First-principles data

ZnPI in P2<sub>1</sub>/m, No. 11 / rev-vdW-DF2 (remark: doubtful) / lattice constant c 10.68 Å
FeSc<sub>2</sub>Ga<sub>2</sub>O<sub>6</sub>N in P6<sub>3</sub>mc, No. 186 / r²SCAN+U / largest atomic moment 3.67 μB / magnetisation 0.00 T / lead of parallel spins over the best other order -360 meV per magnetic atom
Ba<sub>3</sub>B<sub>2</sub>S<sub>6</sub> in C2/m, No. 12 / HSE06 / theoretical band gap 3.18 eV
scheelite-type rubidium metaperiodate, T/K = 300 / r2SCAN / median free path (heat carriers) 7.7 nm / median speed (heat carriers) 1.6 km/s / median lifetime (heat carriers) 4.3 ps
Ca<sub>2</sub>LaNi<sub>2</sub> in C2/c, No. 15 / r2SCAN / states at the Fermi level per eV per atom of its element (Ca 3d) 0.42 / states at the Fermi level per eV per atom of its element (La 5d) 0.94 / states at the Fermi level per eV per atom of its element (La 4f) 0.060 / states at the Fermi level per eV per atom of its element (Ni 3d) 0.40
CoSnTeO<sub>6</sub> in P-31c, No. 163, T/K = 300 / r²SCAN+U / lattice thermal conductivity 8.2 W/(m K) / isotopically pure lattice thermal conductivity 8.3 W/(m K) / lattice thermal conductivity in 100 nm grains 5.4 W/(m K) / lattice thermal diffusivity 3.2 mm²/s / isochoric heat capacity 2.61 MJ/(m³ K) / heat capacity weighted anharmonic linewidth percent of frequency 1.2
beta1-K₂ThF₆, substitutional O on the F site (10-fold site), 5.56% O substitution / r2SCAN / theoretical gap between filled and empty levels 2.250 eV
MgCd3Zn2Se6 in Cm, -1.5% biaxial strain in the (001) plane, other dimensions held / PBEsol / theoretical band gap 0.94 eV
AsTeSe glass (atomic ratio As:Te:Se = 17:28:55) / r²SCAN+rVV10 / density 4.844 g/cm³ / Young's modulus 15.360 GPa / mean coordination 2.243 / mean bond length 2.525 Å / formation energy 0.048 eV/atom
Co<sub>2</sub>PdNi<sub>3</sub>As<sub>3</sub> in Amm2, No. 38 / PBEsol / formation energy -0.26 eV/atom
TiSbPoO<sub>6</sub> in P312, No. 149 / r2SCAN / formation energy -1.82 eV/atom
BiPuO<sub>4</sub> in I4<sub>1</sub>/amd, No. 141 / r2SCAN / site moments (Bi) -0.04 μB / site moments (Pu) 3.23 μB / site moments (O) -0.14 μB
Hf (0001) on a cubic C (111) substrate, lattice match 3 / r²SCAN+rVV10 / shortest distance across 2.21 Å
Ag<sub>3</sub>SbSe<sub>3</sub> in P2<sub>1</sub>/c, No. 14 / r2SCAN / energy above hull 0.0 meV/atom / cohesive energy 2.87 eV/atom / density 6.57 g/cm³ / formation energy with spin-orbit coupling -0.190 eV/atom
SrAgAsO4 in Cmcm, Ag on Sr's site, in equilibrium with the phases into which the crystal would decompose / r²SCAN with HSE06 band edges (remark: further charges may be stable) / formation energy with Fermi level in mid gap 0.19 eV
RbNa<sub>2</sub>In<sub>3</sub>I<sub>6</sub> in C2/m, No. 12 / r²SCAN+rVV10 / nearest neighbours (Na–I) 3.14 Å / nearest neighbours (In–I) 3.25 Å / nearest neighbours (Rb–I) 3.51 Å
Ca5Pt2 in C2/c / r2SCAN / mean Bader basin volume (Ca) 18.4 Å³ / mean Bader basin volume (Pt) 55.6 Å³
CeZnIn in P6<sub>3</sub>/mmc, No. 194, under biaxial strain of +2.25% in the (11-20) plane, other dimensions fixed / PBEsol / spin polarisation near the Fermi level 60.18 % / largest spin moment on one atom 0.759 μB / mean in-plane stress, positive in tension 2.797 GPa
RhTeBr in P2<sub>1</sub>/m, No. 11, 2D form, 4-layer stack / rVV10 / cleavage energy 0.41 J/m2
MnNi4Si6 in I-42m / WC / density of states within about 0.4 eV of the Fermi level 0.394 states/eV per atom / spin polarisation near the Fermi level -14.41 % / largest spin moment on one atom 3.504 μB
Sr₂CoWO₆ in P2₁/c, monoclinic / r²SCAN+U / net magnetic moment 0.00 μB/atom
amorphous Si69Y31 oxide / r²SCAN+rVV10 (remark: a learned potential made the glass) / density 3.194 g/cm³ / Young's modulus 77.811 GPa / mean coordination of the cations 4.692 / mean bond length 1.901 Å / formation energy -3.228 eV/atom
caesium uranate (Cs<sub>2</sub>UO<sub>4</sub>) in I4/mmm, No. 139 / r²SCAN with spin–orbit coupling / undoped Seebeck coefficient (a, 900 K) 727 μV/K / undoped Seebeck coefficient (c, 900 K) 909 μV/K
La<sub>3</sub>Ga in Pm-3m, No. 221, (111) surface, top layer La<sub>3</sub>Ga, then La<sub>3</sub>Ga / r2SCAN / outer atoms move out from slab middle (La) 0.01 Å / outer atoms move out from slab middle (Ga) -0.29 Å
GaAsTe glass (atomic ratio Ga:As:Te = 8:37:55) / HSE06 (remark: a learned potential made the glass) / theoretical gap without tail states 1.392 eV
MgMo4Rh5 in P4/mmm / r2SCAN / mean Bader charge (Mg) 1.55 e / mean Bader charge (Mo) 0.72 e / mean Bader charge (Rh) -0.88 e
Gd3Mn2C6 in P63/m / r2SCAN / electrons per atom (filled shells, C 2p) 3.2 / band centre from the Fermi level (filled shells, C 2p) -5.25 eV
Ba₂AsBr in #166 / r²SCAN+rVV10 / energy above hull 0.0 meV/atom / cohesive energy 4.14 eV/atom / density 4.69 g/cm³
α-MnMoO4-type chromium(III) vanadate in C2/m, No. 12 / r²SCAN+U+rVV10 / elongation of the equilibrium shape 1.42 / flatness of the equilibrium shape 1 / share of the equilibrium shape on its main form of face 69 % / mean surface energy of the equilibrium shape 0.92 J/m² / formation energy of a 5 nm particle -2.239 eV per atom / sphericity of the equilibrium shape 0.81
In2ZrF6 in P-3m1 / r²SCAN with spin–orbit coupling / r2SCAN gap with the coupling 1.32 eV
Y<sub>3</sub>Pd<sub>20</sub>P<sub>6</sub> in Fm-3m, No. 225 / r2SCAN / plasma frequency 2.81 eV / rms Fermi velocity 3.31 ×10⁵ m/s / resistivity times mean free path 22.0 ×10⁻¹⁶ Ω m²
hafnium tungstate (HfW<sub>2</sub>O<sub>8</sub>) in P-3m1, No. 164, 2D form, 3-layer stack / r²SCAN+rVV10 / surface ionization energy 9.38 eV